formula; space group; case; functional; remark; result
diamond-cubic C; -; migration of the O interstitial, q = 0; HSE; -; migration energy E_m for 3D transport 3.16 eV
CsKUS3; C2/c; -; r2SCAN+rVV10; -; "m_e* at 2° from c 3.9 m₀; effective electron mass at 2° to the a* axis 49 m₀"
GaIn3K4P4; Pm, no. 6; bands: hse06, direction: fastest, kelvin: 300, field: 100, length: 50; ensemble Monte Carlo (on r2SCAN's valleys corrected by HSE06); with couplings borrowed from higher states, still rising where the simulation ends; peak electron drift velocity 1.17 10⁷ cm/s
Mo(110) on CaO(110) (rock salt structure); -; -; r2SCAN+rVV10; this method failed a lab check: a work of adhesion's change between two substrates; "interface separation energy 1.61 J/m²; work of adhesion (capped at twice the metal surface energy) 1.61 J/m²; Young contact angle θ_Y 121 deg"
Sr2Pt4GaSb3; P-4m2; -; r²SCAN; -; "platinum 5d occupation number per atom 9.2; occupied Pt 5d band centre relative to E_F -3.60 eV; gallium 4s occupation number per atom 1.4; occupied Ga 4s band centre relative to E_F -6.51 eV; gallium 4p occupation number per atom 2.3; occupied Ga 4p band centre relative to E_F -3.23 eV"
IrCo2La6; P-31m, no. 162; -; r2SCAN+rVV10; -; "C11 53.1 GPa; C12 23.7 GPa; C33 24.6 GPa; C44 4.0 GPa; C15 3.6 GPa"
NiHfP; Pnma, no. 62; (010) surface, 3.7 Å thick film; GGA-PBEsol; -; surface energy σ 2.32 J/m²
a-O0.6Ga0.4; -; As on the Ga site, mean over sites, E_F = E_V, reference phases black As and alpha-Ga; r²SCAN; "the same calculation in HSE06 failed its lab check; a learned potential made the glass"; "E_f (q = +2) -0.20 eV; E_f (q = +1) 1.75 eV; E_f (q = 0) 2.80 eV; E_f (q = -1) 6.53 eV"
Au5Y2P2; P4/mmm, no. 123; -; GGA-PBEsol; without LO-TO splitting; highest phonon wavenumber at q = 0 (without LO–TO splitting) 389 cm-1
Fe3MnP4; Pm, no. 6; -; r²SCAN; -; "plasma frequency ω_p 1.68 eV; Fermi velocity v_F (rms) 1.64 ×10⁵ m/s; ρ·λ 33.1 ×10⁻¹⁶ Ω m²; plasma frequency along the direction where it is lowest 1.25 eV; highest plasma frequency ω_p in any direction 2.09 eV; resistivity × MFP along the best axis 18.2 ×10⁻¹⁶ Ω m²"
HgLiCsTe2; I-4m2, no. 119; Te interstitial; r2SCAN+rVV10 with HSE06 band edges; -; "E(+/2+) - E_VBM 0.13 eV; E_CBM - E(+/2+) 1.37 eV; E(0/+) - E_VBM 0.35 eV; E_CBM - E(0/+) 1.15 eV"
P-3m1 Ta2C(0001) on P-31m BaSb2O6(10-11); -; -; r2SCAN+rVV10; -; "shortest film–substrate distance 2.03 angstrom; dipole potential step across the interface 0.46 eV"